K3Cu8Te10 in Immm, #71; r2SCAN; magnetic moment per atom 0.00 Bohr magnetons per atom
Sc2NiGa8 in P4/mmm, #123; r2SCAN; magnetic moment per atom 0.00 Bohr magnetons per atom
CaV2N2 in R-3m; r2SCAN; magnetic moment per atom 0.00 Bohr magnetons per atom
TaNBr in Pmmn, #59; r²SCAN+rVV10; magnetic moment per atom 0.00 Bohr magnetons per atom
ScRuRhSb in P4/nmm, #129; r2SCAN; magnetic moment per atom 0.00 Bohr magnetons per atom
MoSiI2Br5 in P21, #4; r²SCAN+U+rVV10; magnetic moment per atom 0.00 Bohr magnetons per atom
Ag2BaSiTe4 in I222, #23; PBE; magnetic moment per atom 0.00 Bohr magnetons per atom
CrSeCl in P3m1, #156; r2SCAN (remark: the magnetic order is undecided); magnetic moment per atom 1.00 Bohr magnetons per atom
guanajuatite (Bi2Se3); PBE; magnetic moment per atom 0.00 Bohr magnetons per atom
BaPdH2 in P4/mmm, #123; PBEsol; magnetic moment per atom 0.00 Bohr magnetons per atom
Ba2(O2)F2 in C2/m, #12; r²SCAN+rVV10; magnetic moment per atom 0.00 Bohr magnetons per atom
LuSiB3O8 in P21/c; r2SCAN; magnetic moment per atom 0.00 Bohr magnetons per atom
HfNiPdAl in P4/nmm, #129; r2SCAN; magnetic moment per atom 0.00 Bohr magnetons per atom
CuIn2Se4 in I-4; r²SCAN+rVV10; magnetic moment per atom 0.00 Bohr magnetons per atom
ZnReF6 in P4/m; r2SCAN; magnetic moment per atom 0.00 Bohr magnetons per atom
TlFeCrF6 in Imma; r²SCAN+U (remark: the magnetic order is undecided); magnetic moment per atom 0.00 Bohr magnetons per atom
BaDy2NiO5 in Pnma; r²SCAN+U (remark: 4f moments left out); magnetic moment per atom 0.00 Bohr magnetons per atom
ZnTa2O6 in P42/mnm, #136; r2SCAN; magnetic moment per atom 0.00 Bohr magnetons per atom
Rb3TaO4 in I-42m, #121; r²SCAN+rVV10; magnetic moment per atom 0.00 Bohr magnetons per atom
VMo in Cmmm; r2SCAN; magnetic moment per atom 0.00 Bohr magnetons per atom
ReGaSi in P4/nmm, #129; r²SCAN+rVV10; magnetic moment per atom 0.00 Bohr magnetons per atom
LiCa2AuO4 in P4/mmm; r2SCAN; magnetic moment per atom 0.00 Bohr magnetons per atom
LaBeN2 in Immm, #71; r2SCAN; magnetic moment per atom 0.00 Bohr magnetons per atom
Th5O8Te2 in I4/mmm, #139; PBEsol; magnetic moment per atom 0.00 Bohr magnetons per atom
BeVO2(AsO4) in Fdd2; r2SCAN; magnetic moment per atom 0.00 Bohr magnetons per atom
LiZn2BO4 in Pc; r2SCAN; magnetic moment per atom 0.00 Bohr magnetons per atom
CaFe2O4 in P21/m; r²SCAN+U; magnetic moment per atom 0.00 Bohr magnetons per atom
Sr2PdC3 in P2/m; r2SCAN; magnetic moment per atom 0.00 Bohr magnetons per atom
Sn2SbSe2I3 in Cmc21, #36; r²SCAN+rVV10; magnetic moment per atom 0.00 Bohr magnetons per atom
LiLaAu2 in Fm-3m, #225; PBE; magnetic moment per atom 0.00 Bohr magnetons per atom
B2O3 in I213, #199; HSE06; magnetic moment per atom 0.00 Bohr magnetons per atom
BaBr2·2H2O in C2/c, #15; r2SCAN; magnetic moment per atom 0.00 Bohr magnetons per atom